Computed values

ScZn3 (space group Fm-3m) by r2SCAN -> real part ε1 of the complex permittivity for 633 nm light 2.2, imaginary part of the dielectric constant at a wavelength of 633 nm 23
orthorhombic Al₃Pt₄Mg (space group Pmma, no. 51) by r2SCAN -> real part ε1 of the complex permittivity for 633 nm light -10, imaginary part of the dielectric constant at a wavelength of 633 nm 14
CaAuIn3 (space group P21/m) by r2SCAN -> real part ε1 of the complex permittivity for 633 nm light -11, imaginary part of the dielectric constant at a wavelength of 633 nm 26
Y3ScRu4 (space group P4/mmm) by r2SCAN -> real part ε1 of the complex permittivity for 633 nm light 0.67, imaginary part of the dielectric constant at a wavelength of 633 nm 11